{"formula": "stannite-type Cu2ZnSnSe4", "xc": "r2SCAN + SOC", "remark": "The undoped crystal's own electrons and holes change the coefficient by 10 μV/K or more up to 10¹⁹ per cm³ at 300 K, up to 10²⁰ at 600 K and up to 10²⁰ at 900 K, and the second set's often at heavier doping and lower temperature too. Those values, of which some even have their sign reversed, hang on the gap, and on giving electrons and holes the same relaxation time. r2SCAN usually makes a gap too narrow. HSE06 gives these bands a gap of 0.57 eV", "S (undoped, τ ∝ 1/DOS, 300 K) [uV/K]": -66, "S (undoped, τ ∝ 1/DOS, 600 K) [uV/K]": -33, "S (undoped, τ ∝ 1/DOS, 900 K) [uV/K]": -24}
{"formula": "tetragonal CuInGa4Te8", "sg": "P-42m", "xc": "r2SCAN+rVV10", "average self-force constant of Cu [N/m]": 68, "average self-force constant of In [N/m]": 119, "average self-force constant of Ga [N/m]": 118, "average self-force constant of Te [N/m]": 109}
{"formula": "trigonal In6P3NSb2", "sg": "P3m1", "xc": "DFT-PBEsol", "formation energy from the elements [eV per atom]": 0.0}
{"formula": "LaRhS3", "sg": "Pnma", "xc": "DFT-HSE06", "calculated bandgap energy [eV]": 1.3}
{"formula": "monoclinic AlB2N3", "sg": "C2/m", "case": "under 1 GPa pressure", "xc": "r2SCAN+rVV10", "mean atomic volume [Å^3/atom]": 10}
{"formula": "orthorhombic Ca2VO4Cl", "sg": "Pbcm", "case": "interstitial hydrogen atom (H_i), in the growth environment that most promotes this defect", "xc": "r2SCAN with HSE06 band edges", "E_f(q = +1, E_F = E_VBM) [eV]": -1.62, "E_f(q = 0, E_F = E_VBM) [eV]": 1.79, "E_f(q = -1, E_F = E_VBM) [eV]": 5.81}
{"formula": "tetragonal TiW2Al5", "sg": "P4/mmm", "xc": "DFT-PBEsol", "mean atomic volume [Å^3/atom]": 15}
{"formula": "tetragonal PbHg2SeTe2", "sg": "I4/mmm", "xc": "DFT (LDA)", "mean atomic volume [Å^3/atom]": 27}